{"compound": "LiSrSb", "space_group": "No. 62", "method": "r2SCAN", "unit-cell volume (Z = 4) [Å³]": 330.2, "volume per atom [Å³]": 27.52}
{"compound": "CdHfN2", "space_group": "No. 141", "method": "PBEsol", "cell volume [Å³]": 200.1, "number of formula units Z": 4, "volume per atom [Å³]": 12.51}
{"compound": "LuHfNbO6", "space_group": "No. 163", "method": "r2SCAN", "cell volume (Z = 2) [Å³]": 229.9}
{"compound": "IrTeSe", "space_group": "No. 62", "method": "r2SCAN+rVV10", "unit cell volume [Å³]": 535.9, "number of atoms in the cell": 24}
{"compound": "LaY2Au3", "space_group": "Cmmm", "method": "r2SCAN", "volume of the conventional unit cell (Z = 2) [Å³]": 291.6}
{"compound": "Rh3Cu2Ag2", "space_group": "No. 107", "method": "PET-OMat-S (machine-learned potential)", "cell volume (14 atoms) [Å³]": 203.4}
{"compound": "Ti4CrN4", "space_group": "No. 87", "method": "PBEsol", "volume of the unit cell [Å³]": 176.6, "number of atoms in the cell": 18, "volume per atom [Å³]": 9.810}
{"compound": "α-GeTe", "space_group": "R3m", "method": "PBEsol", "cell volume (hexagonal axes, Z = 3) [Å³]": 155.8}
{"compound": "K3Hg2IrO6", "space_group": "No. 12", "method": "r2SCAN", "volume of the conventional unit cell (24 atoms) [Å³]": 362.6}
{"compound": "TaCo2Al5", "space_group": "No. 139", "method": "PET-OMat-S (machine-learned potential)", "unit cell volume (Z = 2) [Å³]": 221.9, "volume per atom [Å³]": 13.87}
{"compound": "Cs2MgI2Cl4", "space_group": "No. 123", "method": "r2SCAN+rVV10", "conventional cell volume (9 atoms) [Å³]": 342.4}
{"compound": "CrCo2Ni5", "space_group": "No. 55", "method": "r2SCAN", "unit cell volume [Å³]": 174.6, "number of atoms in the cell": 16, "volume per atom [Å³]": 10.91}
{"compound": "Ag2ZnSiO4", "space_group": "No. 21", "method": "r2SCAN", "unit cell volume [Å³]": 223.7, "number of atoms in the cell": 16}
{"compound": "LiTaOsSi", "space_group": "No. 216", "method": "WC", "unit cell volume (Z = 4) [Å³]": 220.1}
{"compound": "K3YCl6", "space_group": "No. 148", "method": "WC", "volume of the unit cell (hexagonal axes, 30 atoms) [Å³]": 956.1}
{"compound": "HfTiSn2Se2Te6", "space_group": "P1", "method": "r2SCAN+D3(BJ)", "volume of the conventional unit cell [Å³]": 359.3, "number of formula units Z": 1}
{"compound": "FeCoNi4", "space_group": "P21/m", "method": "PBEsol", "conventional cell volume [Å³]": 126.1, "number of formula units Z": 2}
{"compound": "In3BP2As2", "space_group": "No. 25", "method": "PBEsol", "unit cell volume (Z = 1) [Å³]": 180.3}
{"compound": "tantalum dioxide", "space_group": "No. 141", "method": "PBEsol", "unit cell volume (12 atoms) [Å³]": 140.0}
{"compound": "alpha-Ti3Au", "space_group": "No. 221", "method": "PBE", "conventional cell volume (4 atoms) [Å³]": 67.69}
{"compound": "CsAgSnF6", "space_group": "No. 149", "method": "r2SCAN", "cell volume (Z = 1) [Å³]": 195.1}
{"compound": "Na3Tl3CoO4", "space_group": "No. 186", "method": "PBE+U", "unit cell volume (22 atoms) [Å³]": 387.4, "volume per atom [Å³]": 17.61}
{"compound": "Na4BaP2", "space_group": "R-3m", "method": "optB88-vdW", "cell volume V (hexagonal axes, 21 atoms) [Å³]": 528.3, "volume per atom [Å³]": 25.16}
{"compound": "Hf4TiSnSiGeO16", "space_group": "No. 47", "method": "AM05", "unit-cell volume (24 atoms) [Å³]": 268.6, "volume per atom [Å³]": 11.19}
{"compound": "ZrSiSe4", "space_group": "No. 63", "method": "r2SCAN+rVV10", "cell volume [Å³]": 600.0, "number of atoms in the cell": 24, "volume per atom [Å³]": 25.00}
{"compound": "CoNiAl2", "space_group": "No. 123", "method": "PET-OMat-S (machine-learned potential)", "unit cell volume (4 atoms) [Å³]": 47.36}
{"compound": "HZO", "space_group": "No. 7", "method": "MACE-MPA-0 (machine-learned potential)", "volume of the unit cell (12 atoms) [Å³]": 144.4}
{"compound": "zirconium dialuminide", "space_group": "No. 191", "method": "r2SCAN", "unit cell volume (Z = 1) [Å³]": 53.73}
{"compound": "Mn5Fe2Ni7", "space_group": "No. 123", "method": "HSE06", "volume of the unit cell (Z = 1) [Å³]": 178.7, "volume per atom [Å³]": 12.76}
{"compound": "V4N3", "space_group": "Fmmm", "method": "r2SCAN", "unit-cell volume (Z = 4) [Å³]": 263.6, "volume per atom [Å³]": 9.415}
{"compound": "RbAuC2", "space_group": "No. 123", "method": "PET-MAD-S 1.6+D3(BJ) (machine-learned potential)", "cell volume V (Z = 1) [Å³]": 101.9}
{"compound": "LaW2Si2C", "space_group": "No. 123", "method": "PBEsol", "unit cell volume [Å³]": 96.32, "number of atoms in the cell": 6, "volume per atom [Å³]": 16.05}